First-principles data

Mg7Ga (P-6m2, No. 187) by r²SCAN -> spectral width of the indefinite-permittivity range 0.00 eV, mean imaginary part of the interband dielectric function from 800 to 2500 nm 85
Sr2Zn2Si (C2/m) by r²SCAN -> spectral width of the indefinite-permittivity range 0.00 eV, mean imaginary part of the interband dielectric function from 800 to 2500 nm 22
Ni5Ge (Cmmm, No. 65) by r²SCAN -> spectral width of the indefinite-permittivity range 0.00 eV, mean imaginary part of the interband dielectric function from 800 to 2500 nm 56
Nb2Co3Ge (P63/mmc) by r²SCAN -> spectral width of the indefinite-permittivity range 0.00 eV, mean imaginary part of the interband dielectric function from 800 to 2500 nm 50
YbAuIn (P-62m, No. 189) by r²SCAN -> spectral width of the indefinite-permittivity range 0.00 eV, mean imaginary part of the interband dielectric function from 800 to 2500 nm 41
IrCuIn4 (P4/mmm, No. 123) by r²SCAN -> spectral width of the indefinite-permittivity range 0.00 eV, mean imaginary part of the interband dielectric function from 800 to 2500 nm 32
Sr3MgZn8 (R3m, No. 160) by r²SCAN -> spectral width of the indefinite-permittivity range 0.00 eV, mean imaginary part of the interband dielectric function from 800 to 2500 nm 56
Sr2Rh5Ge4 (Fmmm, No. 69) by r²SCAN -> spectral width of the indefinite-permittivity range 0.00 eV, mean imaginary part of the interband dielectric function from 800 to 2500 nm 29
NiCu3 (I4/mmm, No. 139) by r²SCAN -> spectral width of the indefinite-permittivity range 0.00 eV, mean imaginary part of the interband dielectric function from 800 to 2500 nm 50
Hf2NbCo2 (Immm, No. 71) by r²SCAN -> spectral width of the indefinite-permittivity range 0.00 eV, mean imaginary part of the interband dielectric function from 800 to 2500 nm 47
Pt2Cu3Zn6 (P1) by r²SCAN -> spectral width of the indefinite-permittivity range 0.00 eV, mean imaginary part of the interband dielectric function from 800 to 2500 nm 46
Cu3GeSeS3 (Cm, No. 8) by r²SCAN -> spectral width of the indefinite-permittivity range 0.00 eV, mean imaginary part of the interband dielectric function from 800 to 2500 nm 4.4